| Compound | Symmetry | Case | Theory | Remark | Result |
|---|---|---|---|---|---|
| Al₆CoNi | P6̄m2, no. 187 | - | MACE-MPA-0 (machine-learned potential) | - | C44 47.18 GPa; Poisson's ratio (Hill) 0.373 |
| Zr₅Ge₃(101̄0)/CdGeAs₂(110) junction | - | - | r2SCAN+rVV10 | - | shortest interfacial contact distance 2.51 Å; interface dipole (ID) -0.853 eV |
| IrRh₂Ta | P4/mmm, no. 123 | - | r²SCAN | - | modulus of elasticity in shear 185 GPa; elastic modulus 462 GPa; Poisson's ratio ν 0.25; density 16.5 g/cm^3; bulk modulus B 308 GPa; A^U 0.30 |
| Pb2P3O10 | Cm | - | r²SCAN | - | density 5.54 g/cm^3; signed distance to the hull of all other phases (positive above) 64 meV/atom; atomisation energy per atom 4.96 eV per atom; density of states at the Fermi energy 0.33 per eV per atom |
| PdSO4 | C2/c | holes | r2SCAN + SOC | The undoped crystal's own electrons and holes change the coefficient by 10 μV/K or more up to 10¹⁸ per cm³ at 900 K, and the second set's often at heavier doping and lower temperature too. Those values hang on the gap, and on giving electrons and holes the same relaxation time. r2SCAN usually makes a gap too narrow. HSE06 gives these bands a gap of 3.15 eV; The holes are so heavy that they may hop rather than move in bands, which the calculation assumes | Seebeck coefficient α for a doping density of 1e+18/cm³ at 600 K 818 μV/K; Seebeck coefficient α for a doping density of 1e+19/cm³ at 600 K 620 μV/K; Seebeck coefficient α for a doping density of 1e+20/cm³ at 600 K 421 μV/K; Seebeck coefficient α for a doping density of 1e+21/cm³ at 600 K 221 μV/K |
| B₆GaO₁₈ScSr₆ | R3̄, no. 148 | - | r²SCAN | - | α_e 17.1; Fröhlich polaron coupling constant for holes 12.8; average ħω_LO 59 meV |
| CaCr₂O₈Pb | P3̄m1, no. 164 | - | r²SCAN | - | EFG V_zz (Cr) 0.98 ×10²¹ V/m²; asymmetry parameter η of the Cr EFG tensor 0.00; magnitude of the Cr quadrupole coupling constant 3.55 MHz; Cr NQR frequency ν_NQR (highest line) 1.78 MHz |
| KO₈S₂V | R3̄, no. 148 | - | HSE06 | - | maximum magnitude of the atomic-sphere moment μ(V) 1.58 μB |
| clinopyroxene CaGe₂O₆Zn | C2/c, no. 15 | Li_Zn center, in the growth environment that most promotes this defect | r2SCAN with HSE06 band edges | further charges may be stable | formation energy (charge 0, Fermi level at VBM) 2.23 eV; formation energy (charge -1, Fermi level at VBM) 3.21 eV |
| Be₄IrPt | F222, no. 22 | - | r²SCAN | - | modulus of elasticity in shear 99 GPa; elastic modulus 256 GPa |
| FK₂O₂Rh | P3̄m1, no. 164 | - | r²SCAN | - | computed band gap 1.72 eV |
| Ba₂FeLuO₆ | Fm3̄m, no. 225 | - | r2SCAN+U | - | ΔE to next VB (same spin) 0.00 eV |
| C₃GeSnZr₃ | Pmm2, no. 25 | - | r2SCAN+rVV10 | - | heat of formation -0.11 eV per atom |
| Sr2IrPdN | P4/mmm | - | r²SCAN | - | electronic density of states at the Fermi level N(E_F) 0.30 per eV per atom |
| TiRh4Ga3 | P4/mmm | (112) surface, ending in TiRh4Ga3 over TiRh4Ga3 | r²SCAN | - | outward relaxation of surface Rh atoms relative to the slab center -0.15 Å; outward relaxation of surface Ga atoms relative to the slab center 0.16 Å; outward relaxation of surface Ti atoms relative to the slab center -0.06 Å |
| ordered Sn₀.₇₅Ge₀.₂₅O₂ | Immm, no. 71 | holes | PBEsol on HSE06 bands | - | energy of the highest-frequency phonon mode 98 meV |
| CdO | Fm-3m | - | r²SCAN | - | average Bader volume of Cd 13.9 Å^3; average Bader volume of O 12.2 Å^3 |
| ordered Ga₀.₂₅Al₀.₇₅N | Pmn2₁, no. 31 | Fe_Ga center, in the growth environment that most promotes this defect | r2SCAN with HSE06 band edges | - | formation energy (charge +1, Fermi level at VBM) 0.63 eV; formation energy (charge 0, Fermi level at VBM) 1.39 eV; formation energy (charge -1, Fermi level at VBM) 4.96 eV; formation energy (charge -2, Fermi level at VBM) 10.45 eV |
| Al₂BaO₉Sr₂Zr | P3̄m1, no. 164 | biaxial ε_∥ = +1%, (0001) plane | r²SCAN | - | out-of-plane strain normal to (0001) -0.692 % |
| BaPtP | P21/c | - | r2SCAN+rVV10 | - | modulus of elasticity in shear 31.5 GPa; elastic modulus 83.0 GPa; Poisson's ratio ν 0.32; density 8.12 g/cm^3; bulk modulus B 68.5 GPa; A^U 2.5 |
| GaO₆TeY | P3̄1c, no. 163 | - | r²SCAN | - | bulk/shear modulus ratio 2.05; longitudinal sound velocity v_L 6.79 km/s; shear sound velocity 3.69 km/s; Debye velocity 4.12 km/s; Debye temperature 532 K; minimal lattice thermal conductivity (k_min) 1.5 W m⁻¹ K⁻¹ |
| F₄SbTl | C2, no. 5 | biaxial ε_∥ = -2%, (001) plane | MACE-MPA-0 (machine-learned potential) | - | energy relative to the unstrained structure 0.941 meV/atom; avg. in-plane stress (+ = tension) -0.337 GPa |
| Se₄TaTi | P2/m, no. 10 | - | r2SCAN+rVV10 | - | interband imaginary permittivity ε″ at 3 eV 4.7; interband imaginary permittivity ε″ at 5 eV 8.8 |
| AgCo₂Zr₂ | P4/mbm, no. 127 | - | r²SCAN | - | average cobalt spin moment with its induced spin polarisation included 0.84 μB |
| Y6MnBr10 | P-1 | - | r2SCAN+rVV10 | - | E above hull 48 meV/atom; atomisation energy per atom 4.29 eV per atom; density 4.44 g/cm^3 |
| C₁₅H₂₂O₃ | P1, no. 1 | - | r2SCAN+rVV10 | - | d_NN(H–O) 0.98 Å; d_NN(C–H) 1.09 Å; d_NN(C–O) 1.37 Å; first-neighbor distance r(C–C) 1.39 Å |
| Th3P4-type La₃Te₄ | - | La 3d core level, reference: fcc lanthanum, in space group 225 | r²SCAN | - | ΔBE (initial-state contribution) 1.03 eV |
| CuSi | Immm | - | r²SCAN | - | partial DOS of Cu 3d states at E_F per eV and Cu atom 0.082; partial DOS of Si 3p states at E_F per eV and Si atom 0.24 |
| Co7Au2 | P-31m | - | r²SCAN | - | heat of formation 0.19 eV per atom |
| Al₃Pd₂RuZr₃ | P6̄2m, no. 189 | - | LAK | - | DOS near E_F (about ±0.2 eV) 0.636 states/eV per atom |
| ordered WSi₀.₅Ge₀.₅ | Pmmm, no. 47 | fixed Ti₂SiGe cell | r²SCAN | - | lowest optical phonon frequency at Γ (imaginary shown as negative) -98.77 cm⁻¹ |
| ordered TiIn₀.₅Ga₀.₅ | P4/mmm, no. 123 | - | r²SCAN | - | EFG V_zz (Ti) 3.51 ×10²¹ V/m²; asymmetry parameter η of the Ti EFG tensor 0.33; magnitude of the Ti quadrupole coupling constant 20.9 MHz; Ti NQR frequency ν_NQR (highest line) 4.44 MHz; EFG V_zz (In) -14.5 ×10²¹ V/m²; asymmetry parameter η of the In EFG tensor 0.00 |